{"formula": "NiCu8", "sg": "I4/mmm", "xc": "r2SCAN+rVV10", "unit cell volume (18 atoms) [Å³]": 200.7}
{"formula": "Ba-Sr-Cu-Al compound Ba2SrCu6Al3", "sg": "No. 12", "xc": "HISS+SOC", "unit cell volume [Å³]": 549.1, "number of atoms in the cell": 24}
{"formula": "In4GaP2As3", "sg": "R3m", "xc": "vdW-DF-C09", "unit cell volume (hexagonal axes) [Å³]": 800.0, "number of formula units Z": 3}
{"formula": "barium scandium telluride (BaSc2Te4)", "sg": "No. 66", "xc": "PET-OMAD-S (machine-learned potential)", "unit cell volume [Å³]": 1039, "number of formula units Z": 4}